Computed values

When tetragonal SrY₂Ag₂ (space group P4/mbm, tetragonal) is calculated with r2SCAN, the ε″ (interband, 3 eV) is 4.7 and the ε″ (interband, 5 eV) is 4.7.